Simulation summary

Formula, Space group, Method, Remark, Result
UCo2, #227, GGA-PBEsol, "doubtful: the average over energy may be far from the value at the Fermi level itself, and can even change the other way", density of states within about 0.2 eV of the Fermi level 1.488 states/eV per atom
Ba2Au3Ge, #25, r²SCAN, -, density of states within about 0.2 eV of the Fermi level 0.511 states/eV per atom; shear modulus (Hill average) 18.55 GPa; Young's modulus (Hill average) 49.66 GPa; Poisson's ratio (Hill average) 0.339; longitudinal speed of sound in a polycrystal 2.875 km/s; transverse speed of sound in a polycrystal 1.419 km/s